{"formula": "SnGe2", "sg": "I41/amd, No. 141", "xc": "r2SCAN", "volume of the unit cell [Å³]": 321.6, "number of formula units Z": 4, "volume per atom [Å³]": 26.80}
{"formula": "CsRbLiInCl6", "sg": "F-43m, No. 216", "xc": "PBEsol", "cell volume V (Z = 4) [Å³]": 1046, "volume per atom [Å³]": 26.16}
{"formula": "ordered Ge0.5Si0.5O2", "sg": "P2221, No. 17", "xc": "MACE-MPA-0 (machine-learned potential)", "unit cell volume (12 atoms) [Å³]": 195.5, "volume per atom [Å³]": 16.29}
{"formula": "Y3CuO6", "sg": "P-1, No. 2", "xc": "LDA", "cell volume [Å³]": 122.9, "number of atoms in the cell": 10}
{"formula": "LaNiGe3", "sg": "I4mm", "xc": "r2SCAN+rVV10", "unit cell volume [Å³]": 185.7, "number of atoms in the cell": 10, "volume per atom [Å³]": 18.57}
{"formula": "TiCo2Ga", "sg": "Fm-3m", "xc": "PBEsol", "cell volume V [Å³]": 189.9, "number of formula units Z": 4, "volume per atom [Å³]": 11.87}
{"formula": "Nb5Pb", "sg": "Cmmm, No. 65", "xc": "HSEsol", "volume of the unit cell (Z = 2) [Å³]": 218.9}
{"formula": "CrB-type ScSi", "xc": "PBEsol", "conventional cell volume [Å³]": 141.1, "number of atoms in the cell": 8}
{"formula": "Ta3NbCo4Si4", "sg": "P-43m", "xc": "r2SCAN", "cell volume [Å³]": 175.1, "number of formula units Z": 1, "volume per atom [Å³]": 14.59}
{"formula": "Ga2PAs", "sg": "R-3m", "xc": "r2SCAN", "unit cell volume (hexagonal axes) [Å³]": 520.7, "number of formula units Z": 6}
{"formula": "ordered Zr0.5Ti0.5", "sg": "P-6m2, No. 187", "xc": "r2SCAN", "cell volume [Å³]": 40.98, "number of atoms in the cell": 2}
{"formula": "AgIn2Sb", "sg": "P4/mmm, No. 123", "xc": "MACE-MPA-0 (machine-learned potential)", "unit cell volume [Å³]": 107.9, "number of atoms in the cell": 4}